V<sub>2</sub>PbNa<sub>2</sub>O<sub>7</sub> (space group No. 155) was studied in HSE06, where its calculated minimum direct band gap equals 4.36 eV, its calculated energy gap including spin-orbit interaction equals 4.05 eV and its calculated minimum vertical band gap in the presence of SOC equals 4.27 eV.